DFT results

Crystal; Space group; Functional; Result
NbOI₃ (niobium oxytriiodide); C2, No. 5; r²SCAN+rVV10; "single-crystal elastic constant C44 10.7 GPa; single-crystal elastic constant C55 5.9 GPa; single-crystal elastic constant C66 8.9 GPa; single-crystal elastic constant C15 1.8 GPa; single-crystal elastic constant C25 0.3 GPa; single-crystal elastic constant C35 -0.9 GPa"
Se₉V₂; C2/c, No. 15; r²SCAN+rVV10; "single-crystal elastic constant C11 50.6 GPa; single-crystal elastic constant C12 10.5 GPa; single-crystal elastic constant C13 14.7 GPa; single-crystal elastic constant C22 28.2 GPa; single-crystal elastic constant C23 9.3 GPa; single-crystal elastic constant C33 48.9 GPa"
GaHf₅S₈; C2/m, No. 12; r²SCAN; "single-crystal elastic constant C44 34.0 GPa; single-crystal elastic constant C55 30.6 GPa; single-crystal elastic constant C66 39.1 GPa; single-crystal elastic constant C15 1.7 GPa; single-crystal elastic constant C25 2.2 GPa; single-crystal elastic constant C35 12.5 GPa"
PbSb2O6-type calcium metaantimonate; P-31m, No. 162; r²SCAN; "single-crystal elastic constant C11 265 GPa; single-crystal elastic constant C12 120 GPa; single-crystal elastic constant C13 56.8 GPa; single-crystal elastic constant C33 114 GPa; single-crystal elastic constant C44 47.3 GPa; single-crystal elastic constant C15 11.3 GPa"